MgZnS2(110) slab (Pna21, #33), outermost layer ZnS, subsurface ZnS, from the bulk band edges by hybrid DFT (HSE06) => surface ionisation energy 7.2 eV
AgSbSO2F6(010) slab (P21/c, #14), outermost layer O (out of SO), subsurface F, F, O, S (out of SO) and 2 F, from the bulk band edges by DFT (r2SCAN) => surface ionisation energy 8.1 eV